DFT results

* tetragonal NiAuIn2 [P4/mmm], pressurized to 10 GPa: HSE06 (remark: doubtful: it relaxed to a cell whose proportions differ from the given one's by over 8%) lowest zone-centre optic mode frequency (negative when imaginary) 78.22 cm-1
* AlB2-type TaB2 [P6/mmm], +1.2% uniaxial strain along [11-20]: PET-MAD-S 1.6 (machine-learned potential) lowest zone-centre optic mode frequency (negative when imaginary) 409.3 cm-1
* δ-AuSn [P63/mmc], uniaxial [0001] strain of -1%: r²SCAN lowest zone-centre optic mode frequency (negative when imaginary) 47.46 cm-1
* rhombohedral SrGeF6 [R-3]: SevenNet-0 (machine-learned potential) lowest zone-centre optic mode frequency (negative when imaginary) 71.66 cm-1
* ZnCdSSe [Cm], at 1 GPa: PBEsol lowest zone-centre optic mode frequency (negative when imaginary) 38.33 cm-1
* monoclinic Cu2MgSiS4 [Pc]: PBEsol lowest zone-centre optic mode frequency (negative when imaginary) 67.23 cm-1
* Y2NiAg [Amm2], +4.5% shear strain between [001] and [100]: r²SCAN lowest zone-centre optic mode frequency (negative when imaginary) 93.93 cm-1
* C5H10N10O2 [P-1]: rVV10 lowest zone-centre optic mode frequency (negative when imaginary) 40.55 cm-1
* BaIrRh2In4 [R-3m]: PET-OMat-S (machine-learned potential) lowest zone-centre optic mode frequency (negative when imaginary) 59.69 cm-1
* rhombohedral Hg5SSeTe3 [R3m], uniaxial [0001] strain of +2%: SevenNet-l3i5 (machine-learned potential) lowest zone-centre optic mode frequency (negative when imaginary) 14.52 cm-1
* CaY3Ga8 [R3m]: PET-OMAD-S (machine-learned potential) lowest zone-centre optic mode frequency (negative when imaginary) 77.32 cm-1
* zinc-blende ZnS [F-43m], -1% uniaxial strain along [001]: r²SCAN lowest zone-centre optic mode frequency (negative when imaginary) 273.3 cm-1, direction-averaged optical dielectric constant 5.432, directionally averaged long-wavelength refractive index 2.331, birefringence (n_e − n_o) -0.011; vs experimental value: unstrained ZnS (wurtzite, P63mc): size of the birefringence 0.004 (single crystal, at 1400 nm); unstrained ZnS (zincblende, F-43m): electronic permittivity 5.14, refractive index 2.37 (average index)